First-principles data

1. Er2Os3Ga10 [P4/mbm]: r2SCAN bare Drude plasma energy 1.44 eV, lowest bulk plasmon energy 16.95 eV, solar energy absorption of an opaque layer 52 %, visible transmittance T_vis at a film thickness of 10 nm 24 %, hyperbolic bandwidth 0.00 eV, average interband dielectric loss factor ε″ over the 800–2500 nm band 22
2. tetragonal La₄AuAl₃ [P4/mmm]: r2SCAN bare Drude plasma energy 3.22 eV, smallest principal Drude plasma energy ħω_p 3.15 eV, lowest bulk plasmon energy 11.84 eV, plasmonic quality factor −ε_1/ε_2 at 633 nm 0.30, solar energy absorption of an opaque layer 38 %, visible transmittance T_vis at a film thickness of 10 nm 20 %